Simulation summary

With PBEsol+DMFT, we obtain for palladinite (PdO) (under uniaxial strain of +1% in the [001] direction) a γ of 1.302 mJ/(mol K²). With PBEsol+DMFT, we obtain for NbHfCSe (space group #187) a γ of 3.376 mJ/(mol K²). With PBEsol+DMFT, we obtain for Pb3SnIn2Fe6 (space group #44) (P = 6 GPa) (remark: not the ground state) a γ of 431.9 mJ/(mol K²). Calculations on Sc2MnAg (space group P4/mmm) with PBEsol+DMFT yield a γ of 19.696 mJ/(mol K²). With PBEsol+DMFT, we obtain for AgRuSr2Si2 (space group #115) a γ of 7.698 mJ/(mol K²). Calculations on MnGe2 (space group #140) with PBEsol+DMFT yield a γ of 22.983 mJ/(mol K²). With PBEsol+DMFT, we obtain for RhW (space group #51) a γ of 3.484 mJ/(mol K²). Calculations on TiSe2 (space group #186) (-3% (0001) biaxial strain) with PBEsol+DMFT yield a γ of 2.877 mJ/(mol K²).